Calculated properties

vdW-DF predicts that TiW2NiGe8 [Pm] has a unit cell volume (12 atoms) of 210.3 Å³.
rVV10 predicts that Ge3Sb2SeTe5 [R3m] has a volume of the unit cell (hexagonal axes, 33 atoms) of 1011 Å³ and a volume per atom of 30.65 Å³.
r2SCAN+D4 predicts that schreibersite (Fe3P) has a conventional cell volume (Z = 8) of 360.0 Å³ and a volume per atom of 11.25 Å³.
SevenNet-l3i5 (machine-learned potential) predicts that Ga2Ge2O7 [C2/c] has a volume of the conventional unit cell of 552.7 Å³ and a number of atoms in the cell of 44.
r²SCAN gives orthorhombic GeS a unit cell volume (Z = 4) of 176.9 Å³.
r2SCAN+rVV10 gives Ca3AuSb [P21/m] a unit cell volume of 291.0 Å³ and a number of atoms in the cell of 10.
r2SCAN+U gives spherocobaltite (CoCO3) a unit-cell volume (hexagonal axes, 30 atoms) of 281.1 Å³.
PBEsol gives KPrS2 [R-3m] a unit cell volume (hexagonal axes, Z = 3) of 321.5 Å³ and a volume per atom of 26.79 Å³.
r2SCAN+D4 gives alpha-Si3N4 a cell volume V (Z = 4) of 290.6 Å³.
PBE predicts that PrFeNi3B [P6/mmm] has a unit cell volume of 158.6 Å³ and a number of atoms in the cell of 12.
GFN1-xTB (tight binding) predicts that rock-salt PbSe [Fm-3m] has a unit cell volume (Z = 4) of 207.8 Å³ and a volume per atom of 25.98 Å³.
PBEsol gives D019 Mn3Ga a unit cell volume (8 atoms) of 90.68 Å³ and a volume per atom of 11.33 Å³.
r²SCAN gives MgCdO2 [R3m] a unit cell volume (hexagonal axes) of 168.2 Å³, a number of atoms in the cell of 12 and a volume per atom of 14.02 Å³.
PBEsol predicts that MnCoLi2 [P4/mmm] (remark: doubtful) has a volume of the conventional unit cell of 48.41 Å³, a number of formula units Z of 1 and a volume per atom of 12.10 Å³.
r²SCAN gives Ta2Ga5 [P4/mbm] a unit-cell volume of 236.9 Å³, a number of atoms in the cell of 14 and a volume per atom of 16.92 Å³.
PBEsol predicts that Ir2Pt2GeSi3 [Pm] has a unit cell volume of 118.2 Å³ and a number of formula units Z of 1.
r²SCAN gives Sn5Se3Te2 [C2/m] a unit cell volume of 584.8 Å³ and a number of formula units Z of 2.
HSE06 gives Sr4Ti3O10 [I4/mmm] a unit-cell volume (Z = 2) of 425.7 Å³ and a volume per atom of 12.52 Å³.
PBEsol gives TaV3Ir2Co4 [Pmn21] a cell volume of 246.7 Å³ and a number of formula units Z of 2.
r²SCAN predicts that Heusler Ir2MnGa has a conventional cell volume of 221.8 Å³ and a number of atoms in the cell of 16.
optB88-vdW gives HfZr3O8 [Pmmm] a unit-cell volume of 134.0 Å³ and a number of formula units Z of 1.
SCAN predicts that Ge6SeTe5 [Cm] has a cell volume (24 atoms) of 627.2 Å³ and a volume per atom of 26.13 Å³.
GFN1-xTB (tight binding) predicts that TiSnSi8C10 [R3m] has a volume of the conventional unit cell (hexagonal axes) of 688.0 Å³ and a number of formula units Z of 3.
PET-OMat-S (machine-learned potential) gives Mn2CoCuSb2 [R3m] a unit cell volume (hexagonal axes) of 317.5 Å³, a number of atoms in the cell of 18 and a volume per atom of 17.64 Å³.
SevenNet-0 (machine-learned potential) predicts that AlCu [R-3m] has a unit cell volume (hexagonal axes) of 82.32 Å³ and a number of atoms in the cell of 6.
r2SCAN+rVV10 predicts that KLiHg2Cl6 [R-3] has a conventional cell volume (hexagonal axes) of 834.9 Å³ and a number of atoms in the cell of 30.
rev-vdW-DF2 gives GaIn3As2Sb2 [Pm] a volume of the unit cell of 245.6 Å³ and a number of formula units Z of 1.
HSE06 gives Ru2Ta2C3 [P-1] a cell volume V (7 atoms) of 81.36 Å³.
PBEsol gives LiZrPtIn [F-43m] a unit cell volume of 270.3 Å³ and a number of formula units Z of 4.
rMS-RPBEl gives Li2Ag2TiSe4 [C222] a volume of the unit cell (18 atoms) of 497.4 Å³ and a volume per atom of 27.64 Å³.
SevenNet-l3i5 (machine-learned potential) predicts that RbNaI2O6 [Pm] has a cell volume of 191.5 Å³ and a number of atoms in the cell of 10.
PET-MAD-S 1.6 (machine-learned potential) gives MgMoO4 [I4_1/a] a volume of the unit cell (Z = 4) of 261.9 Å³.